First-principles data

* calcite-type ScBO3: PBE cell volume V (hexagonal axes, Z = 6) 307.6 Å³
* Co2C (space group Pnnm): PBEsol cell volume V (Z = 2) 53.24 Å³
* Sc2MgB6 (space group Pmma): r²SCAN cell volume V (18 atoms) 177.8 Å³
* CdHg3O4 (space group Pm): HSE06+D3(BJ) cell volume V (8 atoms) 121.6 Å³, volume per atom 15.20 Å³
* Nb3RuCN2 (space group Imm2): r²SCAN cell volume V (Z = 2) 164.4 Å³, volume per atom 11.74 Å³
* Y5LiIn4 (space group P4/mmm): r²SCAN cell volume V 262.3 Å³, number of formula units Z 1, volume per atom 26.23 Å³
* Sr2NiIr3Sn4 (space group P-4m2): r²SCAN cell volume V 221.3 Å³, number of formula units Z 1
* Sr2InAlO5 (space group Pbcm): r²SCAN cell volume V 1022 Å³, number of atoms in the cell 72
* ordered PbTi0.5Hf0.5O3 (space group P4/mmm): PET-MAD-S 1.6 (machine-learned potential) cell volume V (10 atoms) 131.8 Å³, volume per atom 13.18 Å³
* Cu2PbSnSe4 (space group I-4): PET-OMat-S+D3(BJ) (machine-learned potential) cell volume V 422.5 Å³, number of atoms in the cell 16
* Y5Fe4Rh11B4 (space group P4/mmm): PBE cell volume V 353.3 Å³, number of formula units Z 1, volume per atom 14.72 Å³
* RbB2F7 (space group Cm): r²SCAN cell volume V (20 atoms) 320.0 Å³